{"formula": "SnRb2O2", "sg": "P212121", "xc": "DFT (r2SCAN)", "remark": "signs depend on the cell's orientation", "linear electro-optic coefficient r63 [pm/V]": -0.64, "linear electro-optic coefficient r41 [pm/V]": 0.34, "linear electro-optic coefficient r52 [pm/V]": -0.04}
{"formula": "Ga2TeSe2", "sg": "Cc", "xc": "r²SCAN and r²SCAN+rVV10", "remark": "signs depend on the cell's orientation", "linear electro-optic coefficient r33 [pm/V]": 4.77, "linear electro-optic coefficient r13 [pm/V]": -3.58, "linear electro-optic coefficient r11 [pm/V]": 3.16, "linear electro-optic coefficient r51 [pm/V]": -1.76, "linear electro-optic coefficient r42 [pm/V]": -1.51, "linear electro-optic coefficient r23 [pm/V]": -1.29}